1. hexagonal Sc₃PtAl₃Si₂ in P6̄2m: r²SCAN volume 17 A^3/atom
2. monoclinic KThO(AsO₄) in C2/c: r²SCAN magnitude of e²qQ/h at the Th site 3985 MHz, Th NQR frequency ν_NQR (highest line) 1087 MHz, arsenic electric field gradient (Vzz) -1.24 ×10²¹ V/m², EFG asymmetry (As) 0.43, magnitude of e²qQ/h at the As site 9.35 MHz, As NQR frequency ν_NQR (highest line) 4.81 MHz